* Mg1 Se2 Tl2 (P-3m1, trigonal): DFT (r2SCAN) formation energy from the elements -0.83 eV/atom
* F2 O6 V2 Zr1 (C2/m, monoclinic): r2SCAN+D4 formation energy from the elements -3.01 eV/atom
* ScNbB4 (P6/mmm): DFT (r2SCAN) formation energy from the elements -0.94 eV/atom
* Ga2 Ni6 Ta3 (R-3m, rhombohedral), spin polarisation off: DFT (r2SCAN) formation energy from the elements -0.28 eV/atom